First-principles data

- NaCeSiS4 (space group P21/m, no. 11): r2SCAN mean Bader atomic volume of sodium 10.5 Å³, mean Bader atomic volume of cerium 20.2 Å³, mean Bader atomic volume of silicon 5.4 Å³, mean Bader atomic volume of sulfur 32.4 Å³
- LaScPd2 (space group R-3m, no. 166): r2SCAN mean Bader atomic volume of lanthanum 23.0 Å³, mean Bader atomic volume of scandium 12.6 Å³, mean Bader atomic volume of palladium 27.4 Å³
- WMo6 (space group I4/mmm, no. 139): r2SCAN mean Bader atomic volume of tungsten 16.6 Å³, mean Bader atomic volume of molybdenum 15.5 Å³
- Ni6Si2P (space group P-62m, no. 189): r2SCAN mean Bader atomic volume of nickel 10.6 Å³, mean Bader atomic volume of silicon 11.1 Å³, mean Bader atomic volume of phosphorus 11.8 Å³
- SrSiF (space group R-3m, no. 166): r2SCAN mean Bader atomic volume of strontium 18.2 Å³, mean Bader atomic volume of silicon 27.8 Å³, mean Bader atomic volume of fluorine 16.1 Å³
- Zr3Au4Ga2 (space group C2/m): r2SCAN mean Bader atomic volume of zirconium 14.5 Å³, mean Bader atomic volume of gold 22.5 Å³, mean Bader atomic volume of gallium 15.2 Å³
- Cu14GaSi (space group Amm2, no. 38): r2SCAN mean Bader atomic volume of copper 11.5 Å³, mean Bader atomic volume of gallium 12.2 Å³, mean Bader atomic volume of silicon 13.5 Å³
- BaV2F8 (space group C2/m, no. 12): r2SCAN+U mean Bader atomic volume of barium 22.5 Å³, mean Bader atomic volume of vanadium 7.9 Å³, mean Bader atomic volume of fluorine 13.8 Å³
- Zn(BF4)2 (space group C2/c, no. 15): r2SCAN+rVV10 mean Bader atomic volume of zinc 9.3 Å³, mean Bader atomic volume of boron 1.0 Å³, mean Bader atomic volume of fluorine 14.1 Å³
- ZrFe4As2 (space group P42/mnm, no. 136): r2SCAN mean Bader atomic volume of zirconium 14.5 Å³, mean Bader atomic volume of iron 11.8 Å³, mean Bader atomic volume of arsenic 18.6 Å³
- Hg2Zn2O2(SeO4)2·H2O (space group Pbcm, no. 57): r2SCAN mean Bader atomic volume of mercury 21.2 Å³, mean Bader atomic volume of zinc 8.9 Å³, mean Bader atomic volume of hydrogen 1.5 Å³, mean Bader atomic volume of selenium 8.3 Å³, mean Bader atomic volume of oxygen 14.3 Å³
- CuPSe4 (space group C2/c, no. 15): r2SCAN+rVV10 mean Bader atomic volume of copper 15.6 Å³, mean Bader atomic volume of phosphorus 14.9 Å³, mean Bader atomic volume of selenium 32.8 Å³